crystal & symmetry & functional & average Bader volume of Mg [Å³] & average Bader volume of Cd [Å³] & average Bader volume of As [Å³] \\
\hline
Mg2CdAs2 & P3m1 & DFT (r2SCAN) & 6.8 & 21.9 & 36.5 \\